Simulation summary

Ba₂H₂BrCl₃ (Pm) was studied in GGA-PBEsol, where its cell volume (8 atoms) equals 198.5 Å³. La₂Pd₃Al₉ (Cmcm) was studied in r²SCAN, where its volume of the conventional unit cell equals 1006 Å³, its number of formula units Z equals 4 and its volume per atom equals 17.96 Å³. NdTe2 (P4/nmm) was studied in optB86b-vdW, where its cell volume equals 182.6 Å³ and its number of atoms in the cell equals 6. MgAlCrS4 (Imma) was studied in r²SCAN, where its unit cell volume (28 atoms) equals 520.0 Å³.